First-principles data

Na3Sc3GeO8 (R-3m)
functional: r2SCAN
unit cell volume (hexagonal axes): 540.9 Å³
number of atoms in the cell: 45

Ni3Sc2Si4 (Cmce, #64)
functional: PBE
unit cell volume (Z = 4): 493.9 Å³

MgSn3O4 (P4mm, #99)
functional: PBE+D3(BJ)
unit cell volume: 137.4 Å³
number of formula units Z: 1

Al6TaTi (C2/m, #12)
functional: PET-OMat-S (machine-learned potential)
unit cell volume (16 atoms): 254.6 Å³

MoW3O8 (P3m1, #156)
functional: r2SCAN
unit cell volume (12 atoms): 134.2 Å³

NiPtSi2 (Pm, #6)
functional: PET-OMAD-S (machine-learned potential)
unit cell volume (Z = 4): 214.3 Å³

InAlTe3 (Cc)
functional: r²SCANh
unit cell volume (Z = 4): 694.0 Å³

W3MoO12 (P4/mmm)
functional: PBE
unit cell volume (16 atoms): 225.4 Å³
volume per atom: 14.08 Å³

GaInS2 (P4/mmm, #123)
functional: PW91
unit cell volume: 84.42 Å³
number of formula units Z: 1

MnZn2Y2O7 (P-421m, #113)
functional: PBE+U
unit cell volume (Z = 2): 313.0 Å³
volume per atom: 13.04 Å³

Sr4CaS5 (I4/mmm)
functional: LDA
unit cell volume: 498.6 Å³
number of formula units Z: 2

SnF4 (I41md)
functional: MACE-MPA-0 (machine-learned potential)
unit cell volume (Z = 4): 300.2 Å³
volume per atom: 15.01 Å³